DFT results

| Compound | Symmetry | Theory | Remark | Result |
|---|---|---|---|---|
| Rh2SiAs | No. 26 | r2SCAN meta-GGA | - | elastic constant (C11) 276 GPa; elastic constant (C12) 149 GPa; elastic constant (C13) 117 GPa; elastic constant (C22) 297 GPa; elastic constant (C23) 119 GPa; elastic constant (C33) 369 GPa |
| Al2Te2Se | Imm2 | r2SCAN+rVV10 | - | elastic constant (C11) 75.8 GPa; elastic constant (C12) 5.6 GPa; elastic constant (C13) 17.2 GPa; elastic constant (C22) 82.6 GPa; elastic constant (C23) 18.6 GPa; elastic constant (C33) 37.6 GPa |
| ScZrMn4 | No. 216 | r2SCAN meta-GGA | - | elastic constant (C11) 162 GPa; elastic constant (C12) 30.1 GPa; elastic constant (C44) 84.0 GPa |
| La2Zn4Ga3Al | No. 115 | r2SCAN meta-GGA | - | elastic constant (C11) 143 GPa; elastic constant (C12) 31.6 GPa; elastic constant (C13) 62.2 GPa; elastic constant (C33) 122 GPa; elastic constant (C44) 65.8 GPa; elastic constant (C66) 51.7 GPa |
| NiAu2GeO4 | P2/m | r2SCAN+U | - | elastic constant (C46) 3.1 GPa |
| PdPtSe4 | P2/m | r2SCAN+rVV10 | - | elastic constant (C44) 53.8 GPa; elastic constant (C55) 24.6 GPa; elastic constant (C66) 28.6 GPa; elastic constant (C15) -1.2 GPa; elastic constant (C25) -18.0 GPa; elastic constant (C35) 18.6 GPa |
| LaCo2Si | No. 63 | r2SCAN meta-GGA | - | elastic constant (C44) 52.3 GPa; elastic constant (C55) 51.7 GPa; elastic constant (C66) 43.7 GPa |
| FeSiP6 | No. 12 | r2SCAN meta-GGA | - | elastic constant (C44) 85.8 GPa; elastic constant (C55) 118 GPa; elastic constant (C66) 105 GPa; elastic constant (C15) 13.4 GPa; elastic constant (C25) -0.7 GPa; elastic constant (C35) -13.8 GPa |
| HfTi2NiPd3As4 | Pm | r2SCAN meta-GGA | - | elastic constant (C11) 192 GPa; elastic constant (C12) 110 GPa; elastic constant (C13) 91.4 GPa; elastic constant (C22) 200 GPa; elastic constant (C23) 114 GPa; elastic constant (C33) 258 GPa |
| SrLaCuSi3 | No. 69 | r2SCAN meta-GGA | - | elastic constant (C11) 183 GPa; elastic constant (C12) 40.1 GPa; elastic constant (C13) 42.0 GPa; elastic constant (C22) 127 GPa; elastic constant (C23) 35.5 GPa; elastic constant (C33) 179 GPa |
| SrPtAl6 | No. 123 | r2SCAN meta-GGA | - | elastic constant (C11) 157 GPa; elastic constant (C12) 30.8 GPa; elastic constant (C13) 57.3 GPa; elastic constant (C33) 142 GPa; elastic constant (C44) 51.1 GPa; elastic constant (C66) 39.3 GPa |
| Na3AgO2 | No. 72 | r2SCAN meta-GGA | - | elastic constant (C11) 107 GPa; elastic constant (C12) 37.5 GPa; elastic constant (C13) 32.1 GPa; elastic constant (C22) 111 GPa; elastic constant (C23) 33.8 GPa; elastic constant (C33) 102 GPa |
| SbAsS3 | No. 62 | r2SCAN+rVV10 | elastically unstable | elastic constant (C44) -3.7 GPa; elastic constant (C55) 8.4 GPa; elastic constant (C66) 23.4 GPa |
| Ba3Mo2O8 | No. 5 | r2SCAN+U and HSE06 | - | elastic constant (C46) -11.7 GPa |
| ScTaCr4 | No. 216 | r2SCAN meta-GGA | - | elastic constant (C11) 297 GPa; elastic constant (C12) 164 GPa; elastic constant (C44) 86.6 GPa |
| Sn3GeSe4 | No. 6 | r2SCAN+rVV10 and r2SCAN | - | elastic constant (C11) 35.3 GPa; elastic constant (C12) 31.8 GPa; elastic constant (C13) 15.8 GPa; elastic constant (C22) 78.8 GPa; elastic constant (C23) 12.4 GPa; elastic constant (C33) 54.8 GPa |
| C9H7FO2S | No. 2 | r2SCAN+rVV10 | - | elastic constant (C24) -4.1 GPa; elastic constant (C25) -2.7 GPa; elastic constant (C26) 0.9 GPa; elastic constant (C34) -0.3 GPa; elastic constant (C35) -2.4 GPa; elastic constant (C36) 5.4 GPa |
| NiRh2Se4 | No. 12 | r2SCAN meta-GGA | - | elastic constant (C11) 103 GPa; elastic constant (C12) 43.0 GPa; elastic constant (C13) 48.8 GPa; elastic constant (C22) 170 GPa; elastic constant (C23) 82.1 GPa; elastic constant (C33) 130 GPa |
| NdTiO3 | Pnma | r2SCAN+U | - | elastic constant (C44) 74.2 GPa; elastic constant (C55) 75.1 GPa; elastic constant (C66) 87.1 GPa |
| Ca2BiHfO6 | No. 146 | r2SCAN meta-GGA | - | elastic constant (C11) 243 GPa; elastic constant (C12) 114 GPa; elastic constant (C13) 89.3 GPa; elastic constant (C33) 162 GPa; elastic constant (C44) 64.2 GPa; elastic constant (C14) 0.7 GPa |
| ZrCuZn2 | No. 63 | r2SCAN meta-GGA | - | elastic constant (C11) 205 GPa; elastic constant (C12) 71.2 GPa; elastic constant (C13) 113 GPa; elastic constant (C22) 220 GPa; elastic constant (C23) 86.8 GPa; elastic constant (C33) 168 GPa |
| NiAuZn | No. 11 | r2SCAN meta-GGA | - | elastic constant (C44) 67.0 GPa; elastic constant (C55) 6.3 GPa; elastic constant (C66) 69.5 GPa; elastic constant (C15) -2.5 GPa; elastic constant (C25) 1.0 GPa; elastic constant (C35) -2.3 GPa |
| K3Ba2UO6 | No. 12 | r2SCAN+U | - | elastic constant (C44) 16.6 GPa; elastic constant (C55) 24.3 GPa; elastic constant (C66) 33.2 GPa; elastic constant (C15) 3.4 GPa; elastic constant (C25) -4.4 GPa; elastic constant (C35) -2.5 GPa |
| Sc2Pd2Sn | No. 127 | r2SCAN meta-GGA | - | elastic constant (C11) 168 GPa; elastic constant (C12) 87.5 GPa; elastic constant (C13) 92.4 GPa; elastic constant (C33) 135 GPa; elastic constant (C44) 41.2 GPa; elastic constant (C66) 34.9 GPa |